DFT results

DFT (r2SCAN) predicts that TaNb2Ru (space group F-43m) has an interband ε2 (0.5 eV) of 67, an interband ε2 (0.75 eV) of 70, an interband ε2 (1 eV) of 63, an interband ε2 (1.25 eV) of 61, an interband ε2 (1.5 eV) of 46 and an interband ε2 (2 eV) of 29.